Calculated properties

| formula | symmetry | method | remark | M_tot [μB per formula unit] |
|---|---|---|---|---|
| MgW₂O₆ | No. 14 | GGA-PBEsol | - | 0.00 |
| TiCu₃Zn | No. 63 | r²SCAN+rVV10 | - | 0.00 |
| RuPtAgAl | F-43m | HSEsol | another spin order may be lower | 1.97 |
| IBr | No. 63 | rev-vdW-DF2 | - | 0.00 |
| KLi₃S₂ | No. 31 | r²SCAN+rVV10 | - | 0.00 |
| Rh₂Zn₃ | No. 139 | r²SCAN | - | 0.00 |
| CoRu₃AgCd₃ | No. 99 | WC | another spin order may be lower | 2.54 |
| K2PdTe | P63/mmc | GGA-PBE | - | 0.00 |
| CaCo5 | P6/mmm | LDA | - | 7.82 |
| Li2CuSn | F-43m | GGA-PBE | - | 0.00 |
| GdFe4Al8 | I4/mmm | PBE+U | other calculations of this phase find no net moment | 1.65 |
| KCoAu3C6N6 | P312 | GGA-PBEsol | doubtful: the run may have ended in a false, metastable or unconverged electronic or spin state | 1.00 |
| MgMnO₂ | No. 166 | r²SCAN+U | - | 0.00 |
| CsThAu₄ | No. 191 | r²SCAN+rVV10 | - | 0.00 |
| MoReTe₄ | No. 187 | GGA-PBE | another spin order may be lower | 0.58 |
| SrCl4 | P-1 | r²SCAN | - | 0.00 |
| TiO₂ | No. 194 | GGA-PBE | - | 0.00 |
| K2S | Fm-3m | r²SCAN+rVV10 | - | 0.00 |
| Zn₁₉Ge(CN₂)₂₀ | No. 1 | r²SCAN | - | 0.00 |
| NbRe₂ | No. 164 | r²SCAN | - | 0.00 |
| CdMnGa₄Se₈ | No. 81 | r²SCAN+rVV10 | - | 0.00 |
| KBaBiWO6 | F-43m | r²SCAN | - | 0.00 |
| Ca2Fe2OS2F2 | I4/mmm | PW91 | another spin order may be lower | 6.10 |
| Mn3Co2O5 | R-3m | PBE+U | another spin order may be lower | 19.74 |
| Cu3SF | P21/m | r²SCAN+rVV10 | - | 0.00 |
| TiSnO₄ | No. 26 | r²SCAN | - | 0.00 |
| FePb | No. 65 | HISS | another spin order may be lower | 2.97 |
| MgMn₆Al₂GaAs₃ | No. 187 | LAK | another spin order may be lower | 14.87 |
| TiVFeCo | F-43m | TASK | doubtful; another spin order may be lower | 1.02 |
| YbNi₂Si₂ | No. 139 | r²SCAN | - | 0.00 |
| Fe₃Co₂Ni | No. 164 | optB86b-vdW | - | 11.96 |
| WC-type RuB | - | r²SCAN | - | 0.00 |